Q: What does DFT (r2SCAN) give for ZrTiZn10 (C2/m)?
A: The unit cell volume is 361.4 Å³ and the number of formula units Z is 2.

Q: What does revTPSS give for SrCa7Mg4O12 (P3m1)?
A: The unit-cell volume is 303.4 Å³ and the number of formula units Z is 1.